| formula | system | method | remark | result |
|---|---|---|---|---|
| alpha-aluminium oxide | aluminum-site rhodium (Rh_{Al}) | r²SCAN with HSE06 band edges | further charges may be stable | 0–0 transition energy for hole capture starting from charge state -1 5.58 eV; structural relaxation energy after a defect of charge -1 captures a hole 1.50 eV; ⟨ħω⟩ (h⁺ capture, initial q = -1) 77 meV; lower bound on the Huang–Rhys factor S for hole capture in charge state -1 19.4; classical energy barrier for hole capture by multiphonon emission at charge -1 2.78 eV; emission maximum assuming radiative hole capture by a center of charge -1 4.08 eV |
| I-42m Cu2CdSiTe4(001) on P-3m1 HfS2(0001) | - | r²SCAN+rVV10 with HSE06 band edges | - | band offset VBM(Cu2CdSiTe4) − VBM(HfS2) 1.46 eV; band offset CBM(Cu2CdSiTe4) − CBM(HfS2) 0.75 eV |